Computed values

When Se substituting for P (SeP) in Cu2PS4 (No. 121) (substituted fraction x = 1/8) is calculated with PBEsol, the density of states within about 0.4 eV of the Fermi level is 0.643 states/eV per atom.